| formula | symmetry | functional | result | observed |
|---|---|---|---|---|
| monoclinic MnO(PO4) | C2/c | hybrid DFT (HSE06) | calculated minimum vertical gap between the valence and conduction bands 2.23 eV | - |
| tetragonal NaAg2PSe4 | I-42m | hybrid DFT (HSE06) | calculated minimum vertical gap between the valence and conduction bands 1.84 eV; calculated Eg (with SOC) 1.40 eV | - |
| orthorhombic WO3 | P2_12_12_1 | hybrid DFT (HSE06) | calculated minimum vertical gap between the valence and conduction bands 3.11 eV; calculated Eg (with SOC) 3.08 eV; calculated Eg^dir (with SOC) 3.08 eV | WO3 (P21/c): smallest direct gap 3.5 eV (direct optical gap, photoelectrochemical); WO3 (phase not stated): band gap 2.6 eV (direct) |
| cubic LiCuMn3Se4 | P-43m | hybrid DFT (HSE06) | calculated minimum vertical gap between the valence and conduction bands 3.08 eV | - |
| MgHg2Se3 | Imm2 | hybrid DFT (HSE06) | calculated minimum vertical gap between the valence and conduction bands 0.97 eV | - |
| orthorhombic Hg(OH)F | P2_12_12_1 | hybrid DFT (HSE06) | calculated minimum vertical gap between the valence and conduction bands 3.12 eV; calculated Eg (with SOC) 2.73 eV; calculated Eg^dir (with SOC) 3.05 eV | - |
| triclinic Sc12Ir3Br16 | P-1 | hybrid DFT (HSE06) | calculated minimum vertical gap between the valence and conduction bands 0.21 eV | - |
| monoclinic CsKNpS3 | C2/c | hybrid DFT (HSE06) | calculated minimum vertical gap between the valence and conduction bands 2.24 eV | - |
| monoclinic Mg2Zn2As3 | C2/m | hybrid DFT (HSE06) | calculated minimum vertical gap between the valence and conduction bands 0.70 eV; calculated Eg (with SOC) 0.54 eV | - |
| monoclinic Tl2NpBr2Cl4 | C2/m | hybrid DFT (HSE06) | calculated minimum vertical gap between the valence and conduction bands 3.29 eV | - |
| lacunar spinel AlMo4S8 | F-43m | hybrid DFT (HSE06) | calculated minimum vertical gap between the valence and conduction bands 1.11 eV | - |
| trigonal CsInMo2O8 | P-3m1 | hybrid DFT (HSE06) | calculated minimum vertical gap between the valence and conduction bands 5.75 eV; calculated Eg (with SOC) 5.75 eV | - |
| Cs2YbMgBi2 | P-4m2 | hybrid DFT (HSE06) | calculated minimum vertical gap between the valence and conduction bands 1.22 eV; calculated Eg (with SOC) 0.72 eV; calculated Eg^dir (with SOC) 0.75 eV | - |
| Tl5SbO5 | Cmc21 | hybrid DFT (HSE06) | calculated minimum vertical gap between the valence and conduction bands 2.06 eV; calculated Eg (with SOC) 1.98 eV; calculated Eg^dir (with SOC) 1.98 eV | - |
| Ti2Pd2SnGe | Pm | hybrid DFT (HSE06) | calculated minimum vertical gap between the valence and conduction bands 0.82 eV; calculated Eg (with SOC) 0.79 eV; calculated Eg^dir (with SOC) 0.79 eV | - |
| tetragonal ordered Hf0.75Ti0.25O2 | I-42m | hybrid DFT (HSE06) | calculated minimum vertical gap between the valence and conduction bands 5.32 eV; calculated Eg (with SOC) 5.15 eV; calculated Eg^dir (with SOC) 5.32 eV | - |